Simulation summary

compound & symmetry & functional & result \\
\hline
L10 MnPd & - & r²SCAN & density 9.09 g/cm³; energy above competing phases -79 meV/atom; cohesive energy 4.21 eV/atom; states at Fermi level 0.12 per eV per atom \\
YTiAl4 & F-43m & r²SCAN & volume 18.2 Å³ per atom \\
Pd$_{2}$NiSi & Cmcm & r²SCAN & mean Bader basin volume (Pd) 15.5 Å³; mean Bader basin volume (Ni) 11.7 Å³; mean Bader basin volume (Si) 9.7 Å³ \\
Pd4P & Pm & r²SCAN & states at the Fermi level per eV per atom of its element (Pd 4d) 0.26; states at the Fermi level per eV per atom of its element (P 3p) 0.32 \\